Calculated properties

Q: What does r2SCAN+D3(BJ) give for GaN4 (C2/m)?
A: The volume of the unit cell is 93.48 Å³, the number of atoms in the cell is 10 and the volume per atom is 9.348 Å³.

Task: estimate the SevenNet-0 (machine-learned potential) result for AuScSe2 (P3m1) (remark: doubtful: it relaxed to a cell whose proportions differ from the given one's by over 8%).
Answer: volume of the unit cell 112.1 Å³ and number of atoms in the cell 4

Q: What does optB88-vdW give for Cu2CdSiSe4 (I-42m)?
A: The volume of the unit cell (16 atoms) is 369.5 Å³.

Q: What does r2SCAN give for Na2Sc6S9 (P-31m)?
A: The volume of the unit cell (Z = 1) is 347.1 Å³.

Task: estimate the PBEsol result for PtPdSi4 (R-3m).
Answer: volume of the unit cell (hexagonal axes) 286.1 Å³ and number of formula units Z 3

Q: What does r2SCAN+U give for NaNiF4 (Immm)?
A: The volume of the unit cell (Z = 4) is 303.8 Å³.

Task: estimate the MEAM (force field) result for NiCu2 (I4/mmm).
Answer: volume of the unit cell 68.97 Å³ and number of atoms in the cell 6

Q: What does PBEsol give for ZrCoGe (Pnma)?
A: The volume of the unit cell (Z = 4) is 180.4 Å³ and the volume per atom is 15.03 Å³.

Q: What does HSE06 give for Ba2ThAg2Se5 (C2/m)?
A: The volume of the unit cell (Z = 2) is 585.8 Å³ and the volume per atom is 29.29 Å³.

Q: What does PET-OMat-S+D3(BJ) (machine-learned potential) give for ZrSn2S3Se3 (P3m1)?
A: The volume of the unit cell is 216.3 Å³, the number of atoms in the cell is 9 and the volume per atom is 24.03 Å³.

Q: What does r2SCAN give for ZnBeGe2O6 (C222)?
A: The volume of the unit cell (Z = 2) is 275.6 Å³.

Q: What does r2SCAN give for NaCuF5 (C2/c)?
A: The volume of the unit cell (Z = 4) is 365.1 Å³ and the volume per atom is 13.04 Å³.

Q: What does r2SCAN give for NbReGa8 (Pm-3m)?
A: The volume of the unit cell is 202.2 Å³, the number of formula units Z is 1 and the volume per atom is 20.22 Å³.

Task: estimate the r2SCAN result for NbOF (P-1).
Answer: volume of the unit cell (18 atoms) 239.2 Å³

Q: What does r2SCAN give for Sc8IrSn2 (C2/m)?
A: The volume of the unit cell (22 atoms) is 503.1 Å³.

Task: estimate the LDA result for LiGePO5 (Pnma).
Answer: volume of the unit cell (Z = 4) 307.0 Å³